First-principles data

* monoclinic Tl$_{2}$CuCrSe$_{4}$ (C2/c): r²SCAN+rVV10 net magnetic moment 1.00 μB per formula unit
* cubic W$_{2}$MnRu (Fm$\bar{3}$m): rMS-RPBEl (remark: another spin order may be lower) net magnetic moment 1.96 μB per formula unit
* monoclinic CaFe$_{3}$O(PO$_{4}$)$_{3}$ (P2$_{1}$/m): r²SCAN+U net magnetic moment 5.0 μB per formula unit
* tetragonal YBaCuMnO$_{5}$ (P4mm): r²SCAN (remark: another spin order may be lower) net magnetic moment 3.74 μB per formula unit
* tetragonal lithium manganese(II) phosphate (LiMnPO$_{4}$) (I$\bar{4}$): PBE+U (remark: other calculations of this phase find no net moment) net magnetic moment 5.00 μB per formula unit
* trigonal Nb$_{4}$N$_{3}$ (P$\bar{3}$1m): r²SCAN net magnetic moment 0.00 μB per formula unit
* triclinic silver(II) sulphate (AgSO$_{4}$) (P$\bar{1}$): r²SCAN+D4 net magnetic moment 0.00 μB per formula unit
* orthorhombic HfMo$_{2}$VO$_{8}$ (C222): SCAN (remark: not the ground state) net magnetic moment 5.00 μB per formula unit